DFT results

Task: estimate the r²SCAN + spin-orbit coupling result for holes in LaLuO$_{3}$ (R$\bar{3}$c).
Answer: S at carrier concentration 1e+18 cm⁻³ and T = 300 K 569 μV K⁻¹, S at carrier concentration 1e+19 cm⁻³ and T = 300 K 374 μV K⁻¹, S at carrier concentration 1e+20 cm⁻³ and T = 300 K 208 μV K⁻¹ and S at carrier concentration 1e+21 cm⁻³ and T = 300 K 122 μV K⁻¹

Q: What does r²SCAN + spin-orbit coupling give for holes in tetragonal AgO (remark: The undoped crystal's own electrons and holes change the coefficient by 10 μV/K or more up to 10¹⁹ per cm³ at 300 K, up to 10²⁰ at 600 K and up to 10²¹ at 900 K, and the second set's often at heavier doping and lower temperature too. Those values, of which some even have their sign reversed, hang on the gap, and on giving electrons and holes the same relaxation time. r2SCAN usually makes a gap too narrow. HSE06 gives these bands a gap of 0.89 eV)?
A: The S at carrier concentration 1e+18 cm⁻³ and T = 300 K is -10 μV K⁻¹, the S at carrier concentration 1e+19 cm⁻³ and T = 300 K is 377 μV K⁻¹, the S at carrier concentration 1e+20 cm⁻³ and T = 300 K is 251 μV K⁻¹ and the S at carrier concentration 1e+21 cm⁻³ and T = 300 K is 95 μV K⁻¹.

Task: estimate the HSE06 result for holes in PrCoAl$_{4}$ (Pmma).
Answer: S at carrier concentration 1e+18 cm⁻³ and T = 300 K -14 μV K⁻¹, S at carrier concentration 1e+19 cm⁻³ and T = 300 K -13 μV K⁻¹, S at carrier concentration 1e+20 cm⁻³ and T = 300 K -11 μV K⁻¹ and S at carrier concentration 1e+21 cm⁻³ and T = 300 K 15 μV K⁻¹

Task: estimate the HSE06 + spin-orbit coupling result for electrons in the conduction band of RbBiF$_{6}$ (R$\bar{3}$).
Answer: S at carrier concentration 1e+18 cm⁻³ and T = 300 K -509 μV K⁻¹, S at carrier concentration 1e+19 cm⁻³ and T = 300 K -313 μV K⁻¹, S at carrier concentration 1e+20 cm⁻³ and T = 300 K -136 μV K⁻¹ and S at carrier concentration 1e+21 cm⁻³ and T = 300 K -35 μV K⁻¹